Compound & Method & Distance from the electrons' edge to the other spin's [eV] & Electrons' distance to the next band at their edge [eV] & Holes' least distance to the next band, among the states near their edge [eV] & Hole mass in the lightest direction [mₑ] & Hole mass in the heaviest direction [mₑ] & Distance from the holes' edge to the other spin's [eV] & measured \\
\hline
hexagonal gallium phosphide & a calculation of effective masses (r2SCAN on HSE06's structure, without spin-orbit coupling) & 0.00 & 0.62 & 0.00 & 0.54 & 0.90 & 0.00 & GaP (cubic, F-43m): hole mass 0.6 m_e \\